## Ba2GaSbS6 (Fm-3m)
DFT-LDA results
conventional cell volume (40 atoms): 926.3 Å³
volume per atom: 23.16 Å³

## monoclinic MoTaS3Se (Cm, no. 8)
r2SCAN+D3(BJ) results
cell volume (12 atoms): 229.4 Å³

## monoclinic AlBe3Mn12Nb8 (P2/m, no. 10)
r²SCAN results
volume of the unit cell: 334.6 Å³
number of formula units Z: 1

## monoclinic HgIn2Te2 (P21/m, no. 11)
DFT-LDA results
unit cell volume: 290.2 Å³
number of atoms in the cell: 10